C23H15NO in No. 2; r2SCAN+rVV10; V/N 9 Å3/atom
cesium chloride CsCl3 in No. 166; TM; V/N 30 Å3/atom